| formula | symmetry | case | method | remark | result |
|---|---|---|---|---|---|
| C6H5N5 | Cc | - | r2SCAN + spin-orbit coupling | - | spin-splitting energy ΔE (VB) 0.00 meV; conduction-band spin splitting 0.00 meV |
| tetragonal AgZn2InSe4 | I-42m, #121 | in the AgZn2InS4 lattice | SevenNet-0 (machine-learned potential) | without LO-TO splitting | highest phonon wavenumber at q = 0 (without LO–TO splitting) 245 cm-1 |
| strontium manganite (100) with a PrPt2 (100) overlayer | - | - | r2SCAN+rVV10 | - | shortest film–substrate distance 2.25 Å; interface dipole -2.30 eV |
| cubic Au3In | Pm-3m, #221 | - | HISS | - | lowest optical phonon frequency at Γ (imaginary shown as negative) 56.48 cm-1 |
| monoclinic LaAlSe2 | Pm, #6 | - | TPSSh | - | cell volume per atom 24.6 Å³/atom |
| rhombohedral Zr2CN | R-3m, #166 | single bismuth impurity atom | r2SCAN | - | bismuth heat of solution 4.87 eV; solution enthalpy ΔH_sol of Bi at the solid solubility limit 4.87 eV; relaxation volume of the Bi solute 8.5 Å3 |
| ScAsTe | Pnma | - | r2SCAN with spin-orbit coupling | - | E_inv (r2SCAN, negative for inverted bands) 0.35 eV |
| hexagonal VCrPt6 | P-6m2, #187 | - | r2SCAN | - | V 3d PDOS per atom integrated over occupied states 3.7; occupied V 3d band center relative to the Fermi level -2.35 eV; Cr 3d PDOS per atom integrated over occupied states 4.9; occupied Cr 3d band center relative to the Fermi level -2.12 eV; Pt 5d PDOS per atom integrated over occupied states 8.9; occupied Pt 5d band center relative to the Fermi level -3.72 eV |
| β-AlInxGa1−xO3 (x = 0.25)/β-AlGaO3 heterojunction, (001) orientation, at the in-plane lattice constant of β-AlIn0.25Ga0.75O3 | - | - | a dielectric-dependent hybrid + spin-orbit coupling | - | barrier height for electrons going from β-AlIn0.25Ga0.75O3 to β-AlGaO3 0.399 eV; calculated band gap of β-AlIn0.25Ga0.75O3 5.753 eV; calculated band gap of β-AlGaO3 6.111 eV |
| monoclinic SrTaF7 | P21/m, #11 | - | r2SCAN | - | nearest-neighbour Ta–F distance 1.91 Å; nearest-neighbour Sr–F distance 2.48 Å |
| rhombohedral CoSi64 | R-3m, #166 | - | r2SCAN | - | effective hole mass parallel to the ab plane 0.40 mₑ; c-axis hole mass m_h,c 2.5 mₑ |
| MnSb3 | Pnma | - | r2SCAN | - | plasma energy ħω_p 2.63 eV; √⟨v_F²⟩ 4.56 ×10⁵ m/s; interconnect figure of merit ρλ 34.7 ×10⁻¹⁶ Ω m²; lowest plasma frequency ω_p 2.33 eV; largest principal value of ω_p 3.00 eV; best-axis ρλ 27.6 ×10⁻¹⁶ Ω m² |